According to vdW-DF2, TiSn2Pt2Se10 [P3m1] has an atomic volume of 26.7 Å³ per atom.

According to r2SCAN meta-GGA, ordered Ga0.7Al0.3 [C2/m] has a bulk modulus B of 66 GPa.

At the r2SCAN+rVV10 level, C9H10ClNO2 [P-1] shows a n(C 2p) per atom summed over filled states of 2.7, a carbon 2p band centre (filled states only, valence band top at zero) of -5.25 eV, a n(H 1s) per atom summed over filled states of 0.6, a hydrogen 1s band centre (filled states only, valence band top at zero) of -6.47 eV, a n(O 2p) per atom summed over filled states of 4.9 and an oxygen 2p band centre (filled states only, valence band top at zero) of -4.62 eV.

According to Eliashberg theory (on r2SCAN's linear response, with PBEsol's spin-orbit correction), Rh2Mg4Th [P42/mnm] has a Sommerfeld coefficient γ (r2SCAN, SOC-corrected where applicable) of 10.54 mJ/(mol K²), a r2SCAN superconducting critical temperature from the anisotropic Eliashberg equations with any spin–orbit coupling (SOC) correction applied of 0.0 K, an EPC constant λ (r2SCAN, SOC-corrected where applicable) of 0.37, a superconducting critical temperature T_c (isotropic Migdal–Eliashberg, r2SCAN, with any spin–orbit coupling correction) of 0.0 K, a λ_ep⟨(ħω)²⟩ of 94 meV² and a r2SCAN logarithmically averaged phonon energy ħω_log, with the spin-orbit coupling correction if any of 10.5 meV.

According to r2SCAN with HSE06 band edges, Nb on Sn's site in BiSnSbO6 [P312] (remark: further charges may be stable) has a ZPL position for hole capture by a center of charge 0 of 2.48 eV, a Franck–Condon shift for hole capture at charge 0 of 0.80 eV, a mean energy of the phonons coupled to hole capture by a centre of charge 0 of 68 meV, a lower bound to the Huang-Rhys S factor for hole capture at a centre in charge state 0 of 11.7 and a luminescence peak if a centre of charge 0 captures a hole radiatively of 1.69 eV.

At the rVV10 level, Mn substituting for Sn in SnSb2Te4 [R-3m] (1 in 4) shows a net spin magnetic moment per cell of 5 μB and a maximum site-projected spin moment of 4.322 μB.

According to r2SCAN+D3, AlV2C MAX phase has a bulk modulus B of 194 GPa. Experiment gives AlV2C (P63/mmc) a bulk modulus of 152 GPa (sound velocities).

At the HSE06 hybrid DFT level, Ag2Br2Cl [C2/c] shows a computed band gap of 0.00 eV.

According to evGW0@r2SCAN, Vac(F)^0 in CsClF2 [Pnnm] (32-atom cell) (remark: doubtful) has a computed maximum gap around the Fermi energy of 6.413 eV.

At the r2SCAN meta-GGA level, PbCdTeO6 [P-31c] shows an atomic volume of 13.4 Å³ per atom.

At the r2SCAN meta-GGA level, Vac(W)^0 in ordered W0.75Mo0.25 [Immm] (site 2a at 0 0 0, W-rich) shows an energy of formation of 3.43 eV.

At the r2SCAN meta-GGA level, NbMn [Pm-3m] shows a CIELAB lightness L* of 84, an a* coordinate in CIELAB color space of -1, a CIELAB yellow-blue coordinate b* of 2 and a C* (CIELAB color) of 2.

At the HSE06 hybrid DFT level, Pb2SnI6 [C2/m] shows a computed E_g^dir of 2.641 eV.

At the r2SCAN meta-GGA level, Sn3Zn4MgBa2 [P-4m2] shows an unscreened Drude plasma frequency ħω_p of 3.43 eV, a minimum Drude plasma frequency over polarization directions of 2.05 eV, a lowest plasmon energy of 11.30 eV, a fraction of incident sunlight absorbed by an opaque specimen of 45 %, a fraction of daylight transmitted by a 10-nm-thick film of 19 % and a spectral width of the hyperbolic regime of 0.00 eV.

At the r2SCAN shifted to the HSE06 gap level, Cu2LiF5 [Cmcm] shows a long-wavelength limit of the optical refractive index n_∞ of 1.51, an ε_∞ of 2.29, a refractive index at 589 nm of 1.53, a zero-frequency electronic birefringence Δn(0) of 0.158, a birefringence at 589 nm of 0.179 and an Abbe no. of 38.

At the HSE06 hybrid DFT level, HfZn2SiO6 [R3] shows a density of 7.224 g/cm3, a mean nearest-neighbor separation of 1.860 Å, a cell length a of 5.055 Å, a lattice parameter c of 13.51 Å and a mean bond length between the Hf site and its 6 nearest neighbours of 2.083 Å.